Computed values

Co substituting for Fe in KFeAs [P4/nmm] (1 in 8) was studied in PBEsol+DMFT, where its largest paramagnetic-state d-shell local moment at long times equals 0.549 Bohr magnetons and its largest instantaneous d-shell magnetic moment equals 1.855 Bohr magnetons.

Within PBEsol+DMFT, Ge3NbO8 [Cmmm] is found to have a largest paramagnetic-state d-shell local moment at long times of 0.197 Bohr magnetons, a largest instantaneous d-shell magnetic moment of 1.428 Bohr magnetons and a quasiparticle mass enhancement 1/Z of 1.157.

Within PBEsol+DMFT, BaLaFeNbO6 [Cm, #8] is found to have a largest paramagnetic-state d-shell local moment at long times of 3.812 Bohr magnetons and a largest instantaneous d-shell magnetic moment of 3.842 Bohr magnetons.

Within PBEsol+DMFT, MoAl4 [I4/m, #87] is found to have a largest paramagnetic-state d-shell local moment at long times of 0.191 Bohr magnetons, a largest instantaneous d-shell magnetic moment of 1.713 Bohr magnetons and a quasiparticle mass enhancement 1/Z of 1.096.

Within PBEsol+DMFT, CaCo2SiSb [I4mm, #107] (+2.4% equibiaxial strain in (001), other strain components zero) is found to have a largest paramagnetic-state d-shell local moment at long times of 0.248 Bohr magnetons, a largest instantaneous d-shell magnetic moment of 1.388 Bohr magnetons and a quasiparticle mass enhancement 1/Z of 1.445.

NiTa2Br12 [P-1, #2] was studied in PBEsol+DMFT, where its largest paramagnetic-state d-shell local moment at long times equals 1.869 Bohr magnetons and its largest instantaneous d-shell magnetic moment equals 1.909 Bohr magnetons.

CrAs2Se6 [R3, #146] ((0001) in-plane biaxial strain of +1.6%) was studied in PBEsol+DMFT, where its largest paramagnetic-state d-shell local moment at long times equals 2.800 Bohr magnetons and its largest instantaneous d-shell magnetic moment equals 3.133 Bohr magnetons.

InNiSb [F-43m, #216] was studied in PBEsol+DMFT, where its largest paramagnetic-state d-shell local moment at long times equals 0.052 Bohr magnetons and its largest instantaneous d-shell magnetic moment equals 0.953 Bohr magnetons.

Within PBEsol+DMFT, MnFe3PtNi3 [Imm2] is found to have a largest paramagnetic-state d-shell local moment at long times of 3.455 Bohr magnetons and a largest instantaneous d-shell magnetic moment of 3.639 Bohr magnetons.

Within PBEsol+DMFT, a substitutional Bi impurity at the Si site in CuInSiO4 [Imma, #74] (substituted fraction x = 1/6) is found to have a largest paramagnetic-state d-shell local moment at long times of 0.000 Bohr magnetons and a largest instantaneous d-shell magnetic moment of 0.172 Bohr magnetons.

Within PBEsol+DMFT, Co2Ni3Pt3Al4 [Pm, #6] (periodic 1/1 multilayer) is found to have a largest paramagnetic-state d-shell local moment at long times of 0.552 Bohr magnetons, a largest instantaneous d-shell magnetic moment of 1.518 Bohr magnetons and a quasiparticle mass enhancement 1/Z of 1.615.

Within PBEsol+DMFT, Pt3Pd2In [Fddd, #70] (under 5 GPa) is found to have a largest paramagnetic-state d-shell local moment at long times of 0.024 Bohr magnetons, a largest instantaneous d-shell magnetic moment of 0.706 Bohr magnetons and a quasiparticle mass enhancement 1/Z of 1.016.